According to LAK, SrCd3Au4 [P3m1] has an electronic density of states near the Fermi level (within about 0.2 eV) of 0.362 states/eV per atom.
According to DFT (LDA), V2MoC2 [Cmc21] (on the lattice of V2CrC2) has an electronic density of states near the Fermi level (within about 0.2 eV) of 0.543 states/eV per atom.
At the optB86b-vdW level, Cl2F2V [P2/c] (P = 4.5 GPa) shows an electronic density of states near the Fermi level (within about 0.2 eV) of 0.648 states/eV per atom, a spin polarization around the Fermi energy of 100 % and a maximum spin magnetic moment on a single atom of 1.029 Bohr magnetons.
According to SCAN+rVV10, Fe4CoIn2 [R-3m] has an electronic density of states near the Fermi level (within about 0.2 eV) of 0.581 states/eV per atom, a spin polarization around the Fermi energy of -38.55 % and a maximum spin magnetic moment on a single atom of 2.682 Bohr magnetons.
At the DFT (LDA) level, the Nb-Mo-Pt compound Nb2MoPt [Fm-3m] shows an electronic density of states near the Fermi level (within about 0.2 eV) of 1.232 states/eV per atom and an average Fermi velocity of 3.248 10⁵ m/s.
According to DFT-PBEsol, HfTiCu [Cmmm] has an electronic density of states near the Fermi level (within about 0.2 eV) of 0.577 states/eV per atom, a polycrystalline shear modulus in the Voigt-Reuss-Hill approximation of 58.39 GPa, an isotropic Young's modulus in the Voigt–Reuss–Hill (VRH) scheme of 152.6 GPa, a νH of 0.307, a vL (polycrystal) of 4.643 km s⁻¹ and an aggregate shear-wave velocity VS of 2.452 km s⁻¹.
According to DFT (LDA), strontium calcium copper arsenide (SrCaCu2As2) [P-3m1] (+1.5% strain along [0001], no Poisson relaxation) has an electronic density of states near the Fermi level (within about 0.2 eV) of 0.138 states/eV per atom.
According to DFT-PBEsol, the Ru-Al-Ni compound Ru3AlNi2 [P3m1] has an electronic density of states near the Fermi level (within about 0.2 eV) of 0.827 states/eV per atom.